DFT results

Calculations on ordered Ta$_{0.8}$Nb$_{0.2}$Ru in P4/mmm with DFT-r2SCAN yield a volume-normalised absorption cross-section of a small spherical particle in water over 400–700 nm of 8.4 μm²/μm³ and a volume-normalised absorption cross-section of a small spherical particle in water over 700–1350 nm of 5.2 μm²/μm³.

With DFT-r2SCAN, we obtain for Pd4Ag3Bi2 in P-3m1 a volume-normalised absorption cross-section of a small spherical particle in water over 400–700 nm of 19 μm²/μm³ and a volume-normalised absorption cross-section of a small spherical particle in water over 700–1350 nm of 6.6 μm²/μm³.

Calculations on Sr3Pt8Au in R3m with DFT-r2SCAN yield a volume-normalised absorption cross-section of a small spherical particle in water over 400–700 nm of 17 μm²/μm³ and a volume-normalised absorption cross-section of a small spherical particle in water over 700–1350 nm of 4.8 μm²/μm³.

With DFT-r2SCAN, we obtain for intermetallic Zr$_6$ZnIn in Pm$\bar{3}$ a volume-normalised absorption cross-section of a small spherical particle in water over 400–700 nm of 15 μm²/μm³ and a volume-normalised absorption cross-section of a small spherical particle in water over 700–1350 nm of 3.6 μm²/μm³.

Calculations on ordered MgIn$_{0.5}$Ga$_{2.5}$ in Pbam with DFT-r2SCAN yield a volume-normalised absorption cross-section of a small spherical particle in water over 400–700 nm of 4.1 μm²/μm³ and a volume-normalised absorption cross-section of a small spherical particle in water over 700–1350 nm of 0.80 μm²/μm³.

With r2SCAN+rVV10, we obtain for BaTeSe$_2$ in C222 a volume-normalised absorption cross-section of a small spherical particle in water over 400–700 nm of 17 μm²/μm³ and a volume-normalised absorption cross-section of a small spherical particle in water over 700–1350 nm of 7.4 μm²/μm³.

Calculations on hafnium gold aluminum carbide (Hf$_4$AuAlC$_2$) in P$\bar{6}$m2 with DFT-r2SCAN yield a volume-normalised absorption cross-section of a small spherical particle in water over 400–700 nm of 17 μm²/μm³ and a volume-normalised absorption cross-section of a small spherical particle in water over 700–1350 nm of 6.6 μm²/μm³.

With DFT-r2SCAN, we obtain for intermetallic Ba$_2$Cu$_5$Ga$_4$ in Fmmm a volume-normalised absorption cross-section of a small spherical particle in water over 400–700 nm of 19 μm²/μm³ and a volume-normalised absorption cross-section of a small spherical particle in water over 700–1350 nm of 5.2 μm²/μm³.

With DFT-r2SCAN, we obtain for intermetallic Sc$_6$Zn$_2$In in Immm a volume-normalised absorption cross-section of a small spherical particle in water over 400–700 nm of 24 μm²/μm³ and a volume-normalised absorption cross-section of a small spherical particle in water over 700–1350 nm of 5.4 μm²/μm³.

Calculations on intermetallic La$_2$Mg$_2$Al$_{15}$ in R$\bar{3}$m with DFT-r2SCAN yield a volume-normalised absorption cross-section of a small spherical particle in water over 400–700 nm of 8.0 μm²/μm³ and a volume-normalised absorption cross-section of a small spherical particle in water over 700–1350 nm of 2.0 μm²/μm³.

Calculations on L12 AlCo$_3$ with DFT-r2SCAN yield a volume-normalised absorption cross-section of a small spherical particle in water over 400–700 nm of 19 μm²/μm³ and a volume-normalised absorption cross-section of a small spherical particle in water over 700–1350 nm of 4.1 μm²/μm³.

With DFT-r2SCAN, we obtain for palladium tin antimonide (Pd$_{12}$Sn$_3$Sb) in P4/mmm a volume-normalised absorption cross-section of a small spherical particle in water over 400–700 nm of 13 μm²/μm³ and a volume-normalised absorption cross-section of a small spherical particle in water over 700–1350 nm of 2.6 μm²/μm³.

With DFT-r2SCAN, we obtain for intermetallic RhAg$_2$Zn$_3$ in Cmmm a volume-normalised absorption cross-section of a small spherical particle in water over 400–700 nm of 24 μm²/μm³ and a volume-normalised absorption cross-section of a small spherical particle in water over 700–1350 nm of 4.1 μm²/μm³.

Calculations on Ta2MnRu in Fm-3m with DFT-r2SCAN yield a volume-normalised absorption cross-section of a small spherical particle in water over 400–700 nm of 6.8 μm²/μm³ and a volume-normalised absorption cross-section of a small spherical particle in water over 700–1350 nm of 4.7 μm²/μm³.

Calculations on V2Os2Al in I4/mmm with DFT-r2SCAN yield a volume-normalised absorption cross-section of a small spherical particle in water over 400–700 nm of 5.4 μm²/μm³ and a volume-normalised absorption cross-section of a small spherical particle in water over 700–1350 nm of 2.3 μm²/μm³.

With DFT-r2SCAN, we obtain for MgPd5 in Cmmm a volume-normalised absorption cross-section of a small spherical particle in water over 400–700 nm of 18 μm²/μm³ and a volume-normalised absorption cross-section of a small spherical particle in water over 700–1350 nm of 3.6 μm²/μm³.

With DFT-r2SCAN, we obtain for intermetallic Pt$_3$Au$_2$ in R$\bar{3}$m a volume-normalised absorption cross-section of a small spherical particle in water over 400–700 nm of 17 μm²/μm³ and a volume-normalised absorption cross-section of a small spherical particle in water over 700–1350 nm of 3.1 μm²/μm³.

Calculations on lanthanum nickel silicide (LaNi$_2$Si$_2$) in I4/mmm with DFT-r2SCAN yield a volume-normalised absorption cross-section of a small spherical particle in water over 400–700 nm of 18 μm²/μm³ and a volume-normalised absorption cross-section of a small spherical particle in water over 700–1350 nm of 11 μm²/μm³.

Calculations on zirconium nickel germanide (Zr$_4$NiGe) in I422 with DFT-r2SCAN yield a volume-normalised absorption cross-section of a small spherical particle in water over 400–700 nm of 17 μm²/μm³ and a volume-normalised absorption cross-section of a small spherical particle in water over 700–1350 nm of 4.4 μm²/μm³.

With DFT-r2SCAN, we obtain for ScHfNiIr in F-43m a volume-normalised absorption cross-section of a small spherical particle in water over 400–700 nm of 17 μm²/μm³ and a volume-normalised absorption cross-section of a small spherical particle in water over 700–1350 nm of 7.5 μm²/μm³.

Calculations on Sr2CuAuAl4 in Amm2 with DFT-r2SCAN yield a volume-normalised absorption cross-section of a small spherical particle in water over 400–700 nm of 19 μm²/μm³ and a volume-normalised absorption cross-section of a small spherical particle in water over 700–1350 nm of 7.7 μm²/μm³.

With DFT-r2SCAN, we obtain for Nb5GaP2 in I4/mcm a volume-normalised absorption cross-section of a small spherical particle in water over 400–700 nm of 14 μm²/μm³ and a volume-normalised absorption cross-section of a small spherical particle in water over 700–1350 nm of 4.8 μm²/μm³.

Calculations on BaAg5In7 in Imm2 with DFT-r2SCAN yield a volume-normalised absorption cross-section of a small spherical particle in water over 400–700 nm of 12 μm²/μm³ and a volume-normalised absorption cross-section of a small spherical particle in water over 700–1350 nm of 2.6 μm²/μm³.

With DFT-r2SCAN, we obtain for barium lanthanum zinc germanide (BaLaZn$_2$Ge$_2$) in P$\bar{3}$m1 a volume-normalised absorption cross-section of a small spherical particle in water over 400–700 nm of 15 μm²/μm³ and a volume-normalised absorption cross-section of a small spherical particle in water over 700–1350 nm of 3.3 μm²/μm³.

Calculations on Sr2Pd6AlAs in R-3m with DFT-r2SCAN yield a volume-normalised absorption cross-section of a small spherical particle in water over 400–700 nm of 21 μm²/μm³ and a volume-normalised absorption cross-section of a small spherical particle in water over 700–1350 nm of 5.0 μm²/μm³.

With DFT-r2SCAN, we obtain for intermetallic Au$_2$TiAl in Fm$\bar{3}$m a volume-normalised absorption cross-section of a small spherical particle in water over 400–700 nm of 12 μm²/μm³ and a volume-normalised absorption cross-section of a small spherical particle in water over 700–1350 nm of 7.2 μm²/μm³.

With DFT-r2SCAN, we obtain for PrRu₂Ge₂ in I4/mmm a volume-normalised absorption cross-section of a small spherical particle in water over 400–700 nm of 17 μm²/μm³ and a volume-normalised absorption cross-section of a small spherical particle in water over 700–1350 nm of 7.7 μm²/μm³.

With r2SCAN+U, we obtain for barium iron aluminum oxide (Ba$_3$Fe$_2$AlO$_9$) in P$\bar{3}$m1 a volume-normalised absorption cross-section of a small spherical particle in water over 400–700 nm of 18 μm²/μm³ and a volume-normalised absorption cross-section of a small spherical particle in water over 700–1350 nm of 15 μm²/μm³.

Calculations on barium scandium indium oxide (Ba$_2$ScInO$_6$) in Fm$\bar{3}$m with DFT-r2SCAN yield a volume-normalised absorption cross-section of a small spherical particle in water over 400–700 nm of 5.1 μm²/μm³ and a volume-normalised absorption cross-section of a small spherical particle in water over 700–1350 nm of 42 μm²/μm³.

With r2SCAN+rVV10, we obtain for lutetium molybdenum antimonide (Lu$_6$MoSb$_2$) in P$\bar{6}$2m a volume-normalised absorption cross-section of a small spherical particle in water over 400–700 nm of 16 μm²/μm³ and a volume-normalised absorption cross-section of a small spherical particle in water over 700–1350 nm of 4.9 μm²/μm³.

With DFT-r2SCAN, we obtain for niobium arsenide (Nb$_5$As$_4$) in I4/m a volume-normalised absorption cross-section of a small spherical particle in water over 400–700 nm of 13 μm²/μm³ and a volume-normalised absorption cross-section of a small spherical particle in water over 700–1350 nm of 4.9 μm²/μm³.

Calculations on intermetallic Sc$_3$Ag$_4$Sn$_4$ in Immm with DFT-r2SCAN yield a volume-normalised absorption cross-section of a small spherical particle in water over 400–700 nm of 13 μm²/μm³ and a volume-normalised absorption cross-section of a small spherical particle in water over 700–1350 nm of 4.3 μm²/μm³.